Computed values

Q: What does PBE+U give for CsW2CrO7 (P21)?
A: The unit cell volume is 327.4 Å³, the number of formula units Z is 2 and the volume per atom is 14.88 Å³.

Q: What does HSE06 give for Fr₂K₃I₂Br₃ (C2/m)?
A: The cell volume (Z = 2) is 951.8 Å³ and the volume per atom is 47.59 Å³.

Q: What does HSE06 give for the Ca-Cu-Al compound CaCuAl₆ (P4/mmm)?
A: The volume of the unit cell is 151.1 Å³ and the number of formula units Z is 1.

Task: estimate the EAM (force field) result for the Ni-Al compound NiAl₃ (R-3m).
Answer: unit-cell volume (hexagonal axes, Z = 3) 169.9 Å³